Computed values

Calculations on electrons in the conduction band of cubic K<sub>2</sub>PtBr<sub>6</sub> with r2SCAN + SOC (remark: The undoped crystal's own electrons and holes change the coefficient by 10 μV/K or more up to 10¹⁸ per cm³ at 900 K, and the second set's often at heavier doping and lower temperature too. Those values hang on the gap, and on giving electrons and holes the same relaxation time. r2SCAN usually makes a gap too narrow. HSE06 gives these bands a gap of 1.94 eV) yield a thermoelectric power (TEP) at 900 K with doping of 1e+18 per cubic centimetre of -620 μV K⁻¹, a thermoelectric power (TEP) at 900 K with doping of 1e+19 per cubic centimetre of -436 μV K⁻¹, a thermoelectric power (TEP) at 900 K with doping of 1e+20 per cubic centimetre of -243 μV K⁻¹ and a thermoelectric power (TEP) at 900 K with doping of 1e+21 per cubic centimetre of -81 μV K⁻¹.

With DFT-r2SCAN, we obtain for intermetallic VCo<sub>2</sub>Al<sub>3</sub> (P4/mmm, No. 123) a DOS(E<sub>F</sub>) of 0.32 per eV per atom.

With DFT-r2SCAN, we obtain for dysprosium hafnium nitride (DyHfN<sub>2</sub>) (R-3m, No. 166) a bulk modulus K of 228 GPa.

Calculations on intermetallic V<sub>5</sub>W<sub>7</sub> (C2/m, No. 12) with DFT-r2SCAN yield a stiffness matrix element C<sub>11</sub> of 375 GPa, a stiffness matrix element C<sub>12</sub> of 181 GPa, a stiffness matrix element C<sub>13</sub> of 235 GPa, a stiffness matrix element C<sub>22</sub> of 436 GPa, a stiffness matrix element C<sub>23</sub> of 179 GPa and a stiffness matrix element C<sub>33</sub> of 379 GPa.

With PET-OMat-S (machine-learned potential), we obtain for ruthenium hafnium carbide (Ru<sub>2</sub>Hf<sub>2</sub>C<sub>3</sub>) (C2/m, No. 12) (remark: without LO-TO splitting) a highest-frequency Γ mode without LO–TO splitting of 710 cm^-1.

Calculations on intermetallic CsRb<sub>4</sub>NaBi<sub>2</sub> (P-6m2, No. 187) with r2SCAN+rVV10 yield a DOS(E<sub>F</sub>) of 0.091 per eV per atom.

With DFT-r2SCAN, we obtain for intermetallic MnBe<sub>3</sub> (P6<sub>3</sub>/mmc, No. 194) a maximum on-site magnetic moment of 2.65 Bohr magnetons, a saturation magnetisation μ_0M_s of 0.81 T, an absolute spin polarisation at the Fermi level of 2 % and an E(lowest non-FM order) − E(FM) of 54 meV per magnetic atom.

With DFT-PBEsol, we obtain for neutral V<sub>As</sub> (next to 2 Ga and 2 In) in InGa<sub>7</sub>As<sub>2</sub>Sb<sub>6</sub> (P1, No. 1) (32-atom simulation cell, with respect to the elemental phases) a defect formation enthalpy ΔH<sub>f</sub> of 2.21 eV.

Calculations on zinc-blende ZnSe (F-43m) with SOGGA yield a theoretical E<sub>gap</sub> of 1.29 eV. As measured, ZnSe (F-43m) has a band gap of 2.69 eV (direct).

With DFT-r2SCAN, we obtain for Ag<sub>3</sub>GeBr<sub>2</sub>F<sub>6</sub> (C2/m, No. 12) an electric field gradient V<sub>zz</sub> at Ge of -2.23 ×10²¹ V/m², a quadrupole asymmetry parameter for germanium of 0.59, a magnitude of C<sub>Q</sub>(Ge) of 10.6 MHz, a highest Ge NQR frequency of 1.71 MHz, an electric field gradient V<sub>zz</sub> at Br of 22.5 ×10²¹ V/m² and a quadrupole asymmetry parameter for bromine of 0.21.

With HSE06 + SOC, we obtain for Ge/In0.4375Ga0.5625As0.125P0.875 on Ge(110) a valence band discontinuity ΔE<sub>v</sub> (positive if higher in Ge) of 0.921 eV, a theoretical bandgap of Ge of 0.716 eV and a theoretical bandgap of In<sub>0.4375</sub>Ga<sub>0.5625</sub>As<sub>0.125</sub>P<sub>0.875</sub> of 1.815 eV.

Calculations on MnAl<sub>2</sub>TeO<sub>8</sub> (Cmmm, No. 65) with r2SCAN+U yield a lattice vibrational free energy at 50 K of 86 meV/atom, a lattice vibrational free energy at 100 K of 86 meV/atom, a lattice vibrational free energy at 200 K of 81 meV/atom, a lattice vibrational free energy at 298 K of 71 meV/atom, a lattice vibrational free energy at 600 K of 9 meV/atom and a lattice vibrational free energy at 1000 K of -127 meV/atom.

Calculations on amorphous H40Si37B18C5 at 1.777 g/cm³ with r2SCAN+rVV10 (remark: a learned potential made the glass; the alloy has partly unmixed; this method failed its lab check; its conductivities tend to be low) yield a 100 K thermal conductivity by the Allen-Feldman (AF) method of 0.285 W m-1 K-1, a 150 K thermal conductivity by the Allen-Feldman (AF) method of 0.358 W m-1 K-1, a 200 K thermal conductivity by the Allen-Feldman (AF) method of 0.399 W m-1 K-1, a 250 K thermal conductivity by the Allen-Feldman (AF) method of 0.425 W m-1 K-1, a 400 K thermal conductivity by the Allen-Feldman (AF) method of 0.460 W m-1 K-1 and a 500 K thermal conductivity by the Allen-Feldman (AF) method of 0.470 W m-1 K-1.

With DFT-r2SCAN, we obtain for the (100) surface of NaLi2In6 (Immm) a WF of 3.46 eV.

With DFT-r2SCAN, we obtain for Ag6ZnGa5 (C2/m) a volume of 16.8 Å^3/atom.

Calculations on strontium rhodium tin arsenide (Sr<sub>2</sub>Rh<sub>4</sub>Sn<sub>3</sub>As) (P-4m2, No. 115) with DFT-r2SCAN yield a ΔH<sub>f</sub> of -0.69 eV/atom.